First-principles data

## TaTiCN (P3m1)
PBEsol results
cell volume V (4 atoms): 40.79 Å³
volume per atom: 10.20 Å³

## Sn$_{3}$Ga$_{8}$Ca$_{4}$Ge (I4/mmm)
r2SCAN results
unit-cell volume: 700.7 Å³
number of formula units Z: 2

## AuPb (P63/mmc)
optB88-vdW results
conventional cell volume: 109.1 Å³
number of formula units Z: 2

## HgK$_{4}$P$_{2}$ (R-3m)
PET-OMat-S (machine-learned potential) results
volume of the unit cell (hexagonal axes): 768.0 Å³
number of formula units Z: 3

## Pb2HgS3 (P-3m1)
LDA results
unit cell volume (Z = 2): 281.3 Å³
volume per atom: 23.44 Å³

## SrB$_{2}$O$_{3}$F$_{2}$ (P31m)
rev-vdW-DF2 results
unit cell volume: 79.09 Å³
number of formula units Z: 1
volume per atom: 9.886 Å³

## Cu$_{2}$SmLiP$_{2}$ (P-3m1)
r2SCAN results
unit cell volume (Z = 1): 92.10 Å³

## Ta2V3Mn (R-3m)
r2SCAN results
volume of the conventional unit cell (hexagonal axes): 259.5 Å³
number of atoms in the cell: 18
volume per atom: 14.42 Å³

## YSc2BN4 (No. 47)
PBEsol results
unit cell volume (8 atoms): 86.03 Å³

## Al2NP (Pmn21)
PBEsol results
volume of the unit cell (8 atoms): 116.6 Å³

## Ti2SeS (Imma)
r2SCAN results
cell volume: 293.5 Å³
number of formula units Z: 4

## La8V7TcO32 (P1)
HSE06 results
unit-cell volume (Z = 1): 670.6 Å³
volume per atom: 13.97 Å³

## AlGaO$_{3}$ (R32)
LDA results
unit cell volume (hexagonal axes, Z = 6): 268.3 Å³
volume per atom: 8.944 Å³

## AuNiBaP (P4/nmm)
r2SCAN results
cell volume: 173.6 Å³
number of formula units Z: 2

## Na2Be4(B2O5)(BO3)2 (P1)
PBEsol results
unit cell volume (168 atoms): 1618 Å³

## TaPd3Si2 (P4/mmm)
PBEsol results
cell volume V: 86.33 Å³
number of formula units Z: 1
volume per atom: 14.39 Å³

## Cd$_{2}$PbS$_{2}$Se (Cmc2$_{1}$)
r2SCAN results
volume of the conventional unit cell (24 atoms): 700.8 Å³

## Cs3LiTh2Se6 (C2/m)
r2SCAN+rVV10 results
unit cell volume: 809.5 Å³
number of atoms in the cell: 24

## VFe (Pm-3m)
r2SCAN results
unit cell volume (2 atoms): 25.30 Å³

## Ni$_{3}$Ti$_{3}$GeSi$_{2}$ (P-62m)
MACE-MPA-0 (machine-learned potential) results
unit cell volume (9 atoms): 121.7 Å³

## BaPdPt2 (P63/mmc)
r2SCAN results
unit cell volume (24 atoms): 486.2 Å³
volume per atom: 20.26 Å³

## Mo$_{5}$Ti$_{4}$ (Fmmm)
EAM (force field) results
cell volume: 588.9 Å³
number of formula units Z: 4

## VMoO$_{5}$ (vanadyl molybdate) (Cm)
r2SCAN+U results
unit cell volume (Z = 2): 169.7 Å³

## Ir2Co4Pt (C2)
PET-OMat-S (machine-learned potential) results
unit cell volume: 176.0 Å³
number of atoms in the cell: 14
volume per atom: 12.57 Å³

## BiScCd (P4/nmm)
LDA results
unit cell volume: 146.7 Å³
number of atoms in the cell: 6

## Mn$_{2}$BaTe$_{5}$ (P4/nmm)
r2SCAN+rVV10 results
unit cell volume: 549.6 Å³
number of atoms in the cell: 16

## MoHfB$_{4}$ (P6/mmm)
r2SCAN results
volume of the conventional unit cell: 55.56 Å³
number of formula units Z: 1
volume per atom: 9.260 Å³

## bazirite (barium zirconium trisilicate)
PBE results
unit cell volume: 412.7 Å³
number of atoms in the cell: 28

## TiGeSi (Fdd2)
PBEsol results
cell volume (Z = 8): 351.1 Å³

## La2V5Sb3 (P-3m1)
r2SCAN+rVV10 results
unit cell volume (10 atoms): 235.6 Å³

## SrHg2 (P6/mmm)
PET-MAD-S 1.6 (machine-learned potential) results
unit cell volume (Z = 1): 86.06 Å³

## MgCd2CuS4 (P3m1)
PBEsol results
unit-cell volume (8 atoms): 177.1 Å³